DFT results

tetragonal barium aluminum silicide Ba2Al7Si (P-4m2) | PBEsol | unit cell volume 225.9 Å³ | number of formula units Z 1